First-principles data

r2SCAN gives LiRaCl3 (P4/mbm) an ε_inf of 3.13, a frequency of the lowest Γ-point optical mode of 26 cm^-1, a maximum zone-center phonon frequency with LO-TO splitting of 337 cm^-1 and a mean infrared-active phonon frequency of 52 cm^-1.

PBEsol gives ordered Zn₀.₂₅Cd₀.₇₅S (P4̄3m) an atomic volume of 23.3 Å^3/atom.

r2SCAN+rVV10 predicts that NaMn₂CrO₆ (Cm) (remark: the magnetic order is undecided) has a maximum atomic magnetic moment μ_max of 2.47 μ_B, a J_s of 0.30 T and a min(E_non-FM) − E_FM of -23 meV per magnetic atom.

r2SCAN gives YPtIn₂ (Cmcm) a solar absorptance of a flat surface of 44 %, a plasmonic figure of merit −ε′/ε″ at 633 nm of 0.08, an optical reflectivity at a wavelength of 633 nm of 57 % and a visible light transmittance of a film 10 nm thick of 24 %.

r2SCAN+rVV10 predicts that Sc₃Be₃SiAs (R3m) has a formation energy of -0.66 eV per atom.

r2SCAN gives Ca₂AlSi₂ (Cmcm) an atomic volume of 23.1 Å^3/atom.

rVV10 predicts that a freestanding sheet of C (Fmmm) (5 ML) (remark: doubtful) has an energy of cleavage of 0.51 J/m².

r2SCAN+U gives MnCr2O4 (Fd-3m) a D_calc of 4.91 g/cc. Measurements on it find a density of 4.97 g/cm³ (cubic, 293 K).

r2SCAN gives MnNi4H4 (I4/m) a D_calc of 7.62 g/cc, a cohesive energy (E_coh) of 3.55 eV per atom and a DOS at the Fermi level of 0.287 per eV per atom.

r2SCAN+rVV10 gives Th₂Ni₂I (P6̄m2) a total magnetic moment per atom of 0.00 μB per atom.

G0W0@r2SCAN predicts that Sr2HfZrO6 (P21/c) has a min. E_g^dir (G0W0, r2SCAN start) of 6.23 eV and an energy difference between the lowest direct and fundamental quasiparticle gaps (G₀W₀, r²SCAN starting point) of 0.03 eV.

PBE predicts that MnPd₂ (Pnma) has an atomic volume of 15.0 Å^3/atom.

r2SCAN gives Dy2Au3Si3 (Amm2) a D_calc of 10.85 g/cc, an energy relative to competing phases of -1 meV/atom and a DOS at the Fermi level of 0.26 per eV per atom.

r2SCAN+SOC gives hexagonal ReB₂ (P6₃/mmc) (remark: doubtful: it includes the strain energy of another functional's geometry) a formation energy of -0.43 eV per atom.

r2SCAN+rVV10 gives CaAl₂Se₄ (R3̄m) a formation energy of -1.30 eV per atom.

PET-MAD-S 1.6 (machine-learned potential) predicts that β-Sn (+2% biaxial strain parallel to (001)) has a strain energy per atom of 6.526 meV/atom and an average in-plane stress (tensile positive) of 1.820 GPa.

WC predicts that hexagonal La₂O₃ (P3̄m1) (-3.6% axial strain in the [0001] direction) has an effective mass of electrons of 1.20 m_0.

r2SCAN predicts that α-Ta₂C has a bulk resistivity × MFP, basal plane of 24.08 10⁻¹⁶ Ω m² and a bulk resistivity × MFP, c direction of 19.73 10⁻¹⁶ Ω m².

PBEsol predicts that Si: silicon with 3 N added, in charge state +1, structure baadb1 has an energy relative to the starting structure of -0.55 eV.

r2SCAN predicts that Ba3PbN (P4/mmm) (remark: the magnetic order is undecided) has a total magnetic moment per atom of 0.16 μB per atom.

LDA predicts that Al₂BP₃ (I4̄m2) (+0.5% axial strain in the [100] direction) has an effective mass of electrons of 0.33 m_0.

r2SCAN gives W₃Ni₂N (P4₁32) a total magnetic moment per atom of 0.00 μB per atom.

SevenNet-0+D3(BJ) (machine-learned potential) gives a freestanding sheet of BiSbSeTe₂ (R3m) (3 ML) an energy of cleavage of 0.47 J/m².

mBJ predicts that ordered HfS₁.₅Se₀.₅ (P3m1) has a calculated E_g (direct) of 2.041 eV.

PET-MAD-S 1.6 (machine-learned potential) gives TaSiC2 (R-3m) a softest optical mode frequency at q = 0 (negative if unstable) of 142.2 cm^-1.

r2SCAN predicts that AgPtF6 (Cmcm) has a D_calc of 6.10 g/cc and a cohesive energy (E_coh) of 3.17 eV per atom.

HSE06@PBE predicts that the point defect N_{O} (site 2 of 3) in ordered Ge₀.₂₅Si₀.₇₅O₂ (C2/m) (with 12.5% nitrogen) has a calculated energy gap between occupied and unoccupied states of 2.626 eV, a net spin magnetic moment per cell of 1 μ_B and a highest spin magnetic moment among all atomic sites of 0.299 μ_B.

r2SCAN gives TaZn₂ (Fd3̄m) a formation energy of -0.16 eV per atom.

r2SCAN predicts that SrMo2O4 (P21/m) has a D_calc of 6.51 g/cc, an energy relative to competing phases of 207 meV/atom, a cohesive energy (E_coh) of 5.66 eV per atom and a DOS at the Fermi level of 0.30 per eV per atom.

HSE06 predicts that NaBeBN₂ (Ima2) has a calculated VBM–CBM gap of 4.16 eV.

r2SCAN predicts that NaTl2YCl6 (I4/m) has a total magnetic moment per atom of 0.00 μB per atom.

PBE gives HfSeS (Pnma) a calculated minimum direct energy gap of 0.88 eV.